First-principles data

At the r2SCAN+rVV10 shifted to the HSE06 gap level, MnCuNaTe₂ (P3m1) shows a calculated onset above band gap of 0.27 eV, an onset of direct absorption at 10 per μm of 2.84 eV, a direct absorption at 589 nm of 1.8 per μm and an efficiency of an ideal solar cell 0.5 μm thick by direct absorption of 18.2 %.

According to HSE06+D3, ThTeS (R3m) has a calculated band gap of 2.18 eV.

According to r2SCAN+U, AlMnF₅ (Cmcm) has a distance to the next valence band of its spin of 0.00 eV.

At the r2SCAN+rVV10 level, Fm-3m NaF(100) on Pnnm CaCl2(100) shows a work of separation of 0.247 J/m², a shortest distance across of 2.29 Å and an interface dipole of -2.98 eV.

At the PBEsol level, Be3Zn3Se5Te (P3m1) shows an elastic Debye temperature of 313.7 K.

At the r2SCAN with HSE06 band edges level, a VGe₂ contact to Si (110) shows an electron barrier of 0.33 eV and a hole barrier of 0.79 eV.

According to r2SCAN, Sc₄P₃Te (P6₃/mmc) has a plasma frequency of 2.68 eV, a rms Fermi velocity of 5.34 ×10⁵ m/s, a resistivity times mean free path of 36.6 ×10⁻¹⁶ Ω m², a lowest plasma frequency of 0.40 eV, a highest plasma frequency of 3.28 eV and a resistivity times mean free path along best axis of 24.6 ×10⁻¹⁶ Ω m².

At the r2SCAN level, NiIr₈ (I4/mmm) (+1% equibiaxial strain in (110)) shows a reflectance at 589 nm of 75.80 %, a refractive index at 589 nm of 2.927, an extinction coefficient at 589 nm of 5.740, a refractive index at 193 nm of 0.902 and an extinction coefficient at 193 nm of 1.997.

At the r2SCAN with HSE06 band edges level, Mg on La's site in rhombohedral LaOF (R-3m) (in the growth that favours it most) (remark: further charges may be stable) shows a formation energy with Fermi level in mid gap of 1.11 eV.

At the r2SCAN level, SrAu2Ge2 (P4/nmm) shows an interband ε2 (0.5 eV) of 70, an interband ε2 (0.75 eV) of 41, an interband ε2 (1 eV) of 28, an interband ε2 (1.25 eV) of 21, an interband ε2 (1.5 eV) of 14 and an interband ε2 (2 eV) of 11.

According to LDA, C6H8As2O4 (P21/c) has a density of states within about 0.4 eV of the Fermi level of 0.036 states/eV per atom.

At the r2SCAN+rVV10 level, (C₃H₆O)(Br₂) (C2/c) shows an energy above hull of 156 meV/atom, a cohesive energy of 3.87 eV/atom and a density of 2.35 g/cm³.

According to r2SCAN, double perovskite PtMgLa₂O₆ (for T = 300 K) has a median free path (heat carriers) of 58 nm, a median speed (heat carriers) of 2.9 km/s and a median lifetime (heat carriers) of 16 ps.

At the HSE06 level, C incorporated on the P sublattice (C(P)) in Ga₄CdP₄S (R3m) (Wyckoff position 3a (0, 0, 0.25)) shows a transition level above valence band (0/-1) of 0.06 eV and a transition level below conduction band (0/-1) of 2.30 eV.

According to PBEsol, the Hg₃CdTe₄(11-20) surface (R3m) (9.2 Å thick) (remark: doubtful: the cells may differ in a second way, such as a distortion that only some of them made, so their differences needn't come from the stated change) has a surface ionization energy of 4.98 eV.

At the r2SCAN level, ZnMgSrSb₂ (P3m1) shows a calculated least direct gap of 0.68 eV.

According to r2SCAN, ZrNiSi (Pnma) has an interband ε2 (3 eV) of 14 and an interband ε2 (5 eV) of 9.2.

According to HSE06 with spin–orbit coupling, hole transport in BeLiP (P4/nmm) has a Seebeck coefficient at 900 K (doping 1e+18 per cm³) of 690 μV/K, a Seebeck coefficient at 900 K (doping 1e+19 per cm³) of 491 μV/K, a Seebeck coefficient at 900 K (doping 1e+20 per cm³) of 295 μV/K and a Seebeck coefficient at 900 K (doping 1e+21 per cm³) of 119 μV/K.

According to r2SCAN+rVV10, C₆H₄Cl₈N₂P₄ (P2₁/c) has an electron density of states mass of 2.7 m_e, an effective density of conduction states at 300 K of 1.1e+20 per cm³, a distance to the next conduction band of 0.00 eV, a hole mass of 1.5 m_e, a hole density of states mass of 2.7 m_e and an effective density of valence states at 300 K of 1.1e+20 per cm³.

According to rev-vdW-DF2, GaInSSe (P3m1) (+0.75% equibiaxial strain in (0001)) has an energy relative to the unstrained cell of 0.612 meV/atom and a mean in-plane stress, positive in tension of 0.602 GPa.

According to r2SCAN+rVV10, cubic CuI (110) grown on orthorhombic ScAlO₃ (100), lattice match 2 has a work of separation of 0.450 J/m², a shortest distance across of 1.93 Å and an interface dipole of 0.638 eV.

According to r2SCAN, Pt₃RhNi₂ (P4/mmm) has a states at the Fermi level of 0.99 per eV per atom.

At the r2SCAN+rVV10 level, monolayer GeSe on Zr(0001) (remark: the sheet didn't stay whole) shows a unrelaxed work of separation of 4.58 J/m², a work function of the contact of 4.30 eV and a change of vacuum level on adding the sheet of 0.599 eV.

At the r2SCAN level, In₄P₂AsSb (Pmm2) shows a shear modulus (Hill average) of 29.33 GPa, a Young's modulus (Hill average) of 75.36 GPa, a Poisson's ratio (Hill average) of 0.285, a Vickers hardness (empirical estimate) of 4.429 GPa and a longitudinal speed of sound in a polycrystal of 4.323 km/s.

At the HSE06 level, Sr4As2Se (Fd-3m) shows a calculated least direct gap of 1.58 eV and a calculated band gap with spin-orbit coupling of 1.52 eV.

According to r2SCAN+rVV10, I4mm BaSrTi2O6(110) [perovskite (100)] on F-43m BN(100) has a work of separation of 2.96 J/m², a shortest distance across of 1.37 Å and an interface dipole of -0.334 eV.

According to r2SCAN, NiPtCo₆ (C2/m) (uniaxial [100] strain of +2.4%, laterally clamped) has a magnetic moment of 1.55 μB/atom.

At the r2SCAN level, Sc₂Ag₃YSe₆ (C2/m) shows an electron density of states mass of 2.0 m_e, an effective density of conduction states at 300 K of 7e+19 per cm³, a distance to the next conduction band of 0.13 eV, a hole mass of 0.40 m_e, a hole density of states mass of 0.71 m_e and an effective density of valence states at 300 K of 1.5e+19 per cm³.

At the r2SCAN level, Ca3Ir4Si4 (Immm) shows a reflectance (450 nm) of 49 %, a reflectance (550 nm) of 56 %, a reflectance (633 nm) of 53 % and a reflectance (650 nm) of 54 %.

At the r2SCAN level, Fe5Ir4 (I4/mmm) shows an electrons per atom (filled shells, Fe 3d) of 6.6, a band centre from the Fermi level (filled shells, Fe 3d) of -3.28 eV, an electrons per atom (filled shells, Ir 5d) of 8.0 and a band centre from the Fermi level (filled shells, Ir 5d) of -3.62 eV.

According to r2SCAN, Be₂SrSi₂O₇ (Pmn2₁) has a mean Bader basin volume (Sr) of 17.9 Å³, a mean Bader basin volume (Be) of 1.4 Å³, a mean Bader basin volume (Si) of 2.7 Å³ and a mean Bader basin volume (O) of 14.5 Å³.

At the r2SCAN+rVV10 level, amorphous (HfO₂)₀.₈₅₁(Sc₂O₃)₀.₁₄₉ (remark: a learned potential made the glass) shows a harmonic heat capacity (500 K) of 0.368 J/(g K) and a harmonic heat capacity (600 K) of 0.380 J/(g K).